Simulation summary

formula; symmetry; theory; remark; top optical phonon [cm-1]
Rb2HfCl6; P-3m1; PBEsol; without LO-TO splitting; 328
KBi2CuS4; Cmc21; r2SCAN; without LO-TO splitting; 275